Simulation summary

Q: What does r2SCAN+rVV10 give for Bi2O2Se(101) with a Ta3N5(023) overlayer?
A: The work of separation is 1.15 J/m², the shortest distance across is 1.93 Å and the interface dipole is 1.46 eV.

Task: estimate the r2SCAN meta-GGA result for rhombohedral InSc3S6 [No. 146].
Answer: rms displacement along one axis at 298 K (Sc) 0.091 Å, rms displacement along one axis at 298 K (In) 0.098 Å and rms displacement along one axis at 298 K (S) 0.093 Å

Q: What does r2SCAN+rVV10 give for tetragonal Ga2SiTe [No. 122] (300 K)?
A: The median free path (heat carriers) is 170 nm, the median speed (heat carriers) is 2.2 km/s and the median lifetime (heat carriers) is 62 ps.

Q: What does r2SCAN+rVV10 shifted to the HSE06 gap give for tetragonal AlGaK2Te4 [No. 82]?
A: The calculated onset above band gap is 0.29 eV, the onset of direct absorption at 10 per μm is 3.04 eV, the direct absorption at 589 nm is 0.00 per μm and the efficiency of an ideal solar cell 0.5 μm thick by direct absorption is 8.8 %.

Task: estimate the HSE06 with spin–orbit coupling result for holes in CaNbO2N [Pmc21].
Answer: Seebeck coefficient at 900 K (doping 1e+18 per cm³) 743 μV/K, Seebeck coefficient at 900 K (doping 1e+19 per cm³) 544 μV/K, Seebeck coefficient at 900 K (doping 1e+20 per cm³) 347 μV/K and Seebeck coefficient at 900 K (doping 1e+21 per cm³) 158 μV/K

Q: What does rMS-RPBEl give for monoclinic NaRbO6 [No. 12]?
A: The density of states within about 0.2 eV of the Fermi level is 1.544 states/eV per atom.

Task: estimate the evGW@r2SCAN result for trigonal Zn3Cd2MgTe6 [No. 156].
Answer: calculated smallest direct gap 2.226 eV

Q: What does r2SCAN meta-GGA give for orthorhombic Hg2Sr [No. 74]?
A: The elastic constant (C44) is 10.7 GPa, the elastic constant (C55) is 17.5 GPa and the elastic constant (C66) is 10.4 GPa.

Task: estimate the r2SCAN meta-GGA result for orthorhombic PtCo3Sc4 [No. 47].
Answer: mean interband ε2 from 800 to 2500 nm 14

Task: estimate the r2SCAN meta-GGA result for tetragonal PtPd9Ti2 [No. 123].
Answer: calculated band gap with spin-orbit coupling 0.00 eV

Task: estimate the DFT (PBEsol) result for cubic RuBiO3 [No. 221].
Answer: volume 12.1 Å³/atom

Task: estimate the r2SCAN with spin–orbit coupling result for conduction-band electrons in tetragonal ZnErAsO [No. 129].
Answer: Seebeck coefficient at 300 K (doping 1e+18 per cm³) -625 μV/K, Seebeck coefficient at 300 K (doping 1e+19 per cm³) -428 μV/K, Seebeck coefficient at 300 K (doping 1e+20 per cm³) -238 μV/K and Seebeck coefficient at 300 K (doping 1e+21 per cm³) -82 μV/K

Q: What does r2SCAN meta-GGA give for Sc6MnRu5 [Immm]?
A: The largest spin moment within a sphere is 3.89 μB.

Task: estimate the MACE-MPA-0 (machine-learned potential) result for orthorhombic AgNiCo [No. 44] (fixed CoNiCu cell).
Answer: lowest optical phonon at the zone centre (negative if imaginary) 175.3 cm⁻¹

Q: What does r2SCAN meta-GGA give for cubic thallium dodecahydro-closo-dodecaborate [No. 202]?
A: The electrons per atom (filled shells, Tl 6s) is 1.9, the band centre from the valence band top (filled shells, Tl 6s) is -2.55 eV, the electrons per atom (filled shells, Tl 6p) is 0.4, the band centre from the valence band top (filled shells, Tl 6p) is -3.28 eV, the electrons per atom (filled shells, B 2p) is 2.4 and the band centre from the valence band top (filled shells, B 2p) is -2.77 eV.

Q: What does GFN1-xTB (tight binding) give for tetragonal SnPb4SeTe4 [No. 139]?
A: The shear modulus (Hill average) is 48.85 GPa, the Young's modulus (Hill average) is 125.3 GPa, the elastic constant C11 is 163.5 GPa, the elastic constant C12 is 140.5 GPa, the elastic constant C13 is -17.08 GPa and the elastic constant C33 is 322.4 GPa.

Q: What does r2SCAN+rVV10 give for Y(0001) on GaPO4(01−12) (berlinite structure)?
A: The spacing is 0.86 Å.

Task: estimate the r2SCAN meta-GGA result for orthorhombic RhPd3Te2 [No. 72].
Answer: volume 18.4 Å³/atom

Task: estimate the r2SCAN+rVV10 result for Au3Ge2Bi2 [C2/m].
Answer: permittivity at 633 nm (ε1) -16 and permittivity at 633 nm (ε2) 24

Q: What does r2SCAN meta-GGA give for tetragonal Au6AgGe [No. 123]?
A: The mean Bader charge (Ag) is 0.30 e, the mean Bader charge (Au) is -0.13 e and the mean Bader charge (Ge) is 0.47 e.

Q: What does r2SCAN+rVV10 give for C8H12HgN2S2 [C2/c]?
A: The quadrupole coupling size (S) is 34.7 MHz and the highest NQR line (S) is 18.6 MHz.

Task: estimate the r2SCAN meta-GGA result for orthorhombic Sn7La3 [No. 65].
Answer: unscreened plasma energy of free electrons 3.58 eV, least unscreened plasma energy over polarisations 2.84 eV, lowest plasmon 13.69 eV, plasmonic quality −ε1/ε2 at 633 nm 0.22, sunlight absorbed by an opaque piece 34 % and daylight through a 10 nm film 22 %

Q: What does r2SCAN meta-GGA give for orthorhombic Sc4AsSe3 [No. 65]?
A: The reflectance (450 nm) is 22 %, the reflectance (550 nm) is 14 %, the reflectance (633 nm) is 19 % and the reflectance (650 nm) is 24 %.

Q: What does r2SCAN meta-GGA give for the (111) face of AlFe2O4 spinel (terminated by half a plane of Fe over 4 O)?
A: The tensile surface stress averaged over directions is -3.3 N/m.

Q: What does r2SCAN meta-GGA give for tetragonal GaFePt2 [No. 139]?
A: The magnetisation is 0.71 T and the spin polarisation at Fermi level is -35 %.

Q: What does r2SCAN shifted to the HSE06 gap give for monoclinic PbNbP2O8 [No. 12]?
A: The refractive index at 589 nm (at 8° from b) is 1.87, the refractive index at 589 nm (at 32° from a) is 1.88 and the refractive index at 589 nm (at 35° from c) is 1.94.

Q: What does HSE06 hybrid DFT give for Cu3Au-type InPt3 (biaxial ε∥ = -0.8%, (111) plane)?
A: The lowest optical phonon at the zone centre (negative if imaginary) is 105.2 cm⁻¹.

Task: estimate the r2SCAN meta-GGA result for chalcopyrite magnesium silicon diphosphide [No. 122] (-1.5% strain applied along the [001] axis).
Answer: energy relative to the unstrained cell 0.606 meV/atom and uniaxial stress, positive in tension -0.593 GPa

Task: estimate the r2SCAN meta-GGA result for a neutral Ca vacancy (VCa) in monoclinic calcium metatantalate [No. 12] (periodic cell with 36 atoms).
Answer: net spin moment of the cell 2 μB and largest spin moment on one atom 0.568 μB

Task: estimate the r2SCAN meta-GGA result for hexagonal PdIrMg4Si2 [No. 187].
Answer: interband ε2 (3 eV) 13 and interband ε2 (5 eV) 7.5

Q: What does r2SCAN meta-GGA give for RhPdO2 delafossite?
A: The net magnetic moment is 0.00 μB/atom.

Q: What does SevenNet-l3i5 (machine-learned potential) give for orthorhombic Ca2BaS3 [No. 71]?
A: The lowest optical phonon at the zone centre (negative if imaginary) is -25.66 cm⁻¹.